| Crystal | Space group | Case | Method | Remark | Result |
|---|---|---|---|---|---|
| NbTi5C6 | P-3m1 | - | DFT (PBEsol) | - | frequency of the lowest Γ-point optical mode (negative values denote imaginary frequencies) 111.2 cm-1 |
| NaZr2BiTe2 | R-3m | at 4.5 GPa | r2SCAN meta-GGA | - | frequency of the lowest Γ-point optical mode (negative values denote imaginary frequencies) 80.75 cm-1 |
| TaAu | P4/nmm | using the TaPt cell parameters | EAM (force field) | doubtful: it relaxed to a cell whose proportions differ from the given one's by over 8% | frequency of the lowest Γ-point optical mode (negative values denote imaginary frequencies) 91.32 cm-1 |
| SnGe2SiSe8 | P-4 | - | r2SCAN meta-GGA | - | frequency of the lowest Γ-point optical mode (negative values denote imaginary frequencies) 40.67 cm-1; mean clamped-ion dielectric constant 6.314; static refractive index n(0) averaged over directions 2.513 |
| Pb3SeTe2 | P-3m1 | - | r2SCAN meta-GGA | - | frequency of the lowest Γ-point optical mode (negative values denote imaginary frequencies) 18.05 cm-1 |
| Na3Nb2BiO9 | P-3m1 | - | MACE-MPA-0 (machine-learned potential) | - | frequency of the lowest Γ-point optical mode (negative values denote imaginary frequencies) -105.1 cm-1 |
| Sn2OFBr | Cmme | applied [010]–[001] shear of +5.4% | r2SCAN meta-GGA | - | frequency of the lowest Γ-point optical mode (negative values denote imaginary frequencies) 48.38 cm-1; mean clamped-ion dielectric constant 5.502; static refractive index n(0) averaged over directions 2.346 |
| AlPO4 | P2_1 | -1.2% biaxial strain parallel to (001) | PET-OMat-S (machine-learned potential) | - | frequency of the lowest Γ-point optical mode (negative values denote imaginary frequencies) 48.40 cm-1 |